Computed values

Q: What does r²SCAN+rVV10 with HSE06 band edges give for Cd-site In (InCd) in ordered CdTe0.5Se0.5 in P-4m2 (growth conditions giving the lowest defect formation energy)?
A: The formation energy ΔEf with the Fermi level at the center of the bandgap is -0.23 eV.